orthorhombic perovskite RuPrO3 by HSE06 (remark: 4f levels left out) → calculated band-gap energy 1.63 eV
interface between Cr and SiGe(110) by r2SCAN with HSE06 band edges → Schottky barrier Φn 0.37 eV, Schottky barrier Φp 0.66 eV
AlRuSi (P-1) by HSE06 → calculated band-gap energy 0.00 eV
ScBiBa2O6 (Fm-3m) by PBEsol → mass per unit volume 7.14 g/cm³, formation energy with respect to competing phases -83 meV/atom
Sn4Bi2P (R-3m) by r2SCAN+rVV10 → electronic density of states at the Fermi level N(EF) 0.36 per eV per atom
Ca2Pd2Sn (Immm) by r2SCAN → Fermi-level density of states g(EF) in the presence of SOC 0.46 per eV per atom
RbBe2F5 (C2) by r2SCAN → centre of the most intense infrared absorption band 938 cm-1, integrated IR intensity (strongest peak) 888 km/mol, combined IR intensity of all vibrational modes 2924 km/mol, maximum polar-mode LO frequency ωLO 1050 cm-1
CoTiC (P-62m) by r2SCAN → ρλ figure of merit along the worst transport axis 31.6 ×10⁻¹⁶ Ω m²
CaYAuTe3 (P21/m), (100) surface, ending in Te over Au by r2SCAN+rVV10 → surface relaxation Δz of the outer Te atoms (relative to the slab center, outward positive) 0.18 Å
MnCaTlCl6 (P-3) by r2SCAN+U+rVV10 → electron density-of-states effective mass 2.6 m0, effective conduction band density of states (300 K) 1.1e+20 cm^-3, separation between the lowest conduction band and the next one of the same spin 3.43 eV, effective hole mass 3.9 m0, density of states effective mass of holes 9.7 m0, effective DOS Nv (T = 300 K) 7.5e+20 cm^-3
InCuPd2 (I4/mmm) by r2SCAN → Pd–Cu nearest-neighbor distance 2.74 Å, Pd–In nearest-neighbor distance 2.74 Å
NiDyP (P63/mmc) by r2SCAN → ρλ figure of merit along the worst transport axis 19.3 ×10⁻¹⁶ Ω m²